formula & space group & functional & result \\
\hline
potassium platinum telluride (K2PtTe2) & Immm, No. 71 & r2SCAN+rVV10 & density 5.52 g/cm^3; crystal binding energy relative to isolated atoms 3.53 eV per atom \\
Th-Pb compound ThPb3 & Pm-3m, No. 221 & linear response in PBEsol & λe-ph 0.72 \\